At the r²SCAN level, the (010) surface of ordered MgSe<sub>0.5</sub>S<sub>0.5</sub> (Pmmn) shows a γ<sub>surf</sub> of 0.26 J m⁻².
At the HISS+SOC level, the (110) surface of NaBaHgBi (F-43m) (8.5 Å slab) shows a computed band-gap energy of 0.28 eV.
At the r²SCAN level, Sr<sub>2</sub>Cu<sub>2</sub>TeSeF<sub>2</sub> (P4mm) shows an electron effective mass in the ab plane of 0.30 m_0 and an electron effective mass along c of 0.45 m_0.
At the M06-2X level, a neutral Xe interstitial in RbCdGeAs2 (P-1) (40-atom cell) shows a computed largest gap near E<sub>F</sub> of 3.390 eV and a computed gap between the highest occupied and lowest unoccupied levels of 3.390 eV.
According to r²SCAN+rVV10, CsTlCeBr<sub>6</sub> (P-31c) has a basal-plane hole effective mass of 13 m_0 and a hole effective mass along the c axis of 26 m_0.
According to r²SCAN+rVV10, the zircon-type hafnium silicate (101)/phosphorene interface (remark: this method missed its lab check) has an out-of-plane ε<sub>∞</sub> of the film of 3.77.
According to r²SCAN with HSE06 band edges, V<sub>Sb</sub> in arsenopyrite-type rhodium diantimonide (Wyckoff position 4e (0.35, 0.64, 0.13), at the chemical potential limit most favorable to the defect) (remark: further charges may be stable) has an E<sub>form</sub> (E<sub>F</sub> at midgap) of 2.35 eV.
According to r²SCAN+rVV10, Sb2Se2S (R-3m) has a shortest Sb–Se bond length of 2.78 Å and a shortest Sb–S bond length of 2.90 Å.
According to r²SCAN, LaCo<sub>4</sub>B<sub>4</sub> (P4<sub>2</sub>/n) has a crystallographic density D<sub>x</sub> of 7.33 g/cm³ and an atomisation energy per atom of 5.65 eV per atom.
According to r²SCAN, SrSiF (R-3m) has a bulk elastic modulus of 65 GPa.
According to r²SCAN, LiAmS<sub>2</sub> (R-3m) has a net magnetization of 1.50 Bohr magnetons per atom.
According to r²SCAN, LuBiO3 (R3c) has a √⟨u_c²⟩ of Lu at 298 K of 0.082 Å, a Lu RMS displacement ⊥ c at 298 K of 0.074 Å, a √⟨u_c²⟩ of Bi at 298 K of 0.086 Å, a Bi RMS displacement ⊥ c at 298 K of 0.090 Å, a √⟨u_c²⟩ of O at 298 K of 0.099 Å and an O RMS displacement ⊥ c at 298 K of 0.097 Å.
At the r²SCAN level, Ge<sub>3</sub>SeS<sub>2</sub> (P2<sub>1</sub>/m) shows a band gap E<sub>g</sub> neglecting spin-orbit coupling (r2SCAN) of 0.62 eV.
According to r²SCAN+rVV10, PO2 (P21/m) has an energy above the ground-state hull of 101 meV atom⁻¹, an atomisation energy per atom of 5.00 eV per atom and a crystallographic density D<sub>x</sub> of 2.89 g/cm³. In experiments on PO2 (orthorhombic), the density is 2.539 g/cm³ (293 K).
At the PET-OMAD-S (machine-learned potential) level, CaLaAl<sub>2</sub>Si<sub>2</sub> (P-3m1) (remark: without LO-TO splitting) shows a highest-frequency Γ mode without LO–TO splitting of 424 cm⁻¹.
At the r²SCAN+SOC level, holes in the valence band of MgZn<sub>2</sub>As<sub>2</sub> (P-3m1) (remark: The undoped crystal's own electrons and holes change the coefficient by 10 μV/K or more up to 10¹⁹ per cm³ at 600 K and up to 10²⁰ at 900 K, and the second set's often at heavier doping and lower temperature too. Those values, of which some even have their sign reversed, hang on the gap, and on giving electrons and holes the same relaxation time. r2SCAN usually makes a gap too narrow. HSE06 gives these bands a gap of 0.58 eV) shows an absolute Seebeck coefficient S(T = 600 K) at doping level N = 1e+18 cm⁻³ of -113 μV K⁻¹, an absolute Seebeck coefficient S(T = 600 K) at doping level N = 1e+19 cm⁻³ of 348 μV K⁻¹, an absolute Seebeck coefficient S(T = 600 K) at doping level N = 1e+20 cm⁻³ of 203 μV K⁻¹ and an absolute Seebeck coefficient S(T = 600 K) at doping level N = 1e+21 cm⁻³ of 81 μV K⁻¹.
At the r²SCAN level, SrPdAg (Cmcm) shows a width of the hyperbolic region of 0.00 eV and an average interband ε₂ between 800 and 2500 nm of 20.
At the r²SCAN level, Zr<sub>3</sub>PdPt<sub>2</sub>ZnGa<sub>2</sub> (Amm2) shows a Zr 4d PDOS per atom integrated over occupied states of 3.0, a normalized first moment of the occupied Zr 4d projected density of states about E<sub>F</sub> of -2.66 eV, a Pd 4d PDOS per atom integrated over occupied states of 9.2, a normalized first moment of the occupied Pd 4d projected density of states about E<sub>F</sub> of -3.82 eV, a Pt 5d PDOS per atom integrated over occupied states of 8.8 and a normalized first moment of the occupied Pt 5d projected density of states about E<sub>F</sub> of -4.20 eV.
At the r²SCAN level, Ba<sub>2</sub>CaC<sub>6</sub>O<sub>6</sub>N<sub>6</sub> (R-3) shows a ⟨q<sub>Bader</sub>⟩(Ba) of 1.67 e, a ⟨q<sub>Bader</sub>⟩(Ca) of 1.66 e, a ⟨q<sub>Bader</sub>⟩(C) of 1.84 e, a ⟨q<sub>Bader</sub>⟩(O) of -1.33 e and a ⟨q<sub>Bader</sub>⟩(N) of -1.34 e.
At the r²SCAN level, CaAlO(BO<sub>3</sub>) (Ccc2) (absolute temperature 600 K) shows a frequency ω at which the normalized cumulative κ<sub>L</sub> of 100 nm grains reaches 50% of 75 cm⁻¹ and a frequency ω at which the normalized cumulative κ<sub>L</sub> of 100 nm grains reaches 90% of 569 cm⁻¹.
At the r²SCAN level, HfNb<sub>3</sub>O<sub>6</sub> (R-3) shows a root-mean-square displacement of Hf along one axis at 298 K of 0.056 Å, a root-mean-square displacement of Nb along one axis at 298 K of 0.054 Å and a root-mean-square displacement of O along one axis at 298 K of 0.074 Å.
According to GGA-PBEsol, ScWO<sub>4</sub> (Cmmm) has a mean atomic volume of 11.5 Å³/atom.
According to r²SCAN+rVV10, CsVN<sub>2</sub> (Fd-3m) has a modulus of rigidity of 51 GPa and an elastic modulus (E) of 133 GPa.
At the r²SCAN+U level, MnFeRuO<sub>6</sub> (P312) shows a modulus of rigidity of 105 GPa and an elastic modulus (E) of 269 GPa.